CuPtPdMg in F-43m, No. 216 was studied in r2SCAN, where its DOS at E_F equals 0.19 per eV per atom.

AuCe2P2O in P-1, No. 2 was studied in r2SCAN, where its net spin moment equals 0.33 μB/atom.